* BaPbOsO6 [P312]: r²SCAN formation enthalpy -1.59 eV per atom
* Cu2MgSnTe4 [I-4]: r2SCAN+rVV10 11 component of the elastic stiffness tensor in Voigt notation 66.4 GPa, 12 component of the elastic stiffness tensor in Voigt notation 42.0 GPa, 13 component of the elastic stiffness tensor in Voigt notation 41.4 GPa, 33 component of the elastic stiffness tensor in Voigt notation 65.7 GPa, 44 component of the elastic stiffness tensor in Voigt notation 27.4 GPa, 66 component of the elastic stiffness tensor in Voigt notation 27.0 GPa
* Ti8NiZn3 [P4/mmm]: r²SCAN formation enthalpy -0.21 eV per atom
* Cu5LaBa2S6 [C2/m]: r2SCAN+SOC hole-band spin splitting 0.00 meV, linear spin-splitting coefficient for holes 0.00 eV Å, conduction band spin-splitting energy 0.00 meV, spin-splitting parameter α of the conduction band 0.00 eV Å
* ZrY2Ba2Li3KO9 [C2221]: r²SCAN average volume per atom 14.2 A^3/atom
* BiYCaSe4 [P2/m], evaluated at temperature T = 600 K: r2SCAN+rVV10 lattice thermal conductivity κL 1.7 W/m-K, κ_lat without phonon-isotope scattering 1.7 W/m-K, lattice thermal conductivity κL for 100 nm grains 1.3 W/m-K, thermal diffusivity of the lattice 1.1 mm²/s, constant-volume heat capacity 1.45 MJ/(m³ K), heat-capacity-weighted phonon–phonon linewidth in per cent of frequency 4.0
* CaPuO8Se2 [P-1]: HSE06 calculated VBM–CBM gap 2.50 eV
* YCoW2O8 [P2]: r2SCAN+U formation enthalpy -2.44 eV per atom
* Na3ScIr2Te6 [C2/m]: r2SCAN+rVV10 net spin moment 0.00 Bohr magnetons per atom
* CuAgYTe3 [P21/m]: r2SCAN+rVV10 average QTAIM charge of Ag 0.26 e, average QTAIM charge of Y 1.80 e, average QTAIM charge of Cu 0.06 e, average QTAIM charge of Te -0.71 e
* SrSb2O4 [C2/m], electrons: HSE06+SOC largest ratio of power factor to scattering time at 300 K 10 ×10¹⁰ W/(m K² s), largest ratio of power factor to scattering time at 600 K 30 ×10¹⁰ W/(m K² s), largest ratio of power factor to scattering time at 900 K 47 ×10¹⁰ W/(m K² s)
* Al3CoRe2 [P4/mmm]: r²SCAN wavenumber of the lowest-lying optical phonon at the Brillouin zone centre (negative if imaginary) 116.5 cm-1
* Co4CeB [P6/mmm]: r²SCAN boron electric field gradient (Vzz) -0.38 ×10²¹ V/m², electric field gradient asymmetry η at the boron nucleus 0.00, magnitude of e²qQ/h at the B site 0.372 MHz, position of the highest-frequency peak in the boron NQR spectrum 0.186 MHz
* LaYNpO6 [P-31c]: r²SCAN convex hull distance ΔE_hull 50 meV per atom, cohesive energy of the solid 6.76 eV per atom, density ρ 6.54 g cm⁻³, ΔEf with SOC -3.525 eV per atom
* PtSeS [C2/m]: r2SCAN and r2SCAN+rVV10 low-frequency dielectric constant 13.8
* BaY2O4 (barium yttrium oxide) [Fd-3m]: r²SCAN effective mass of electrons 0.47 m_e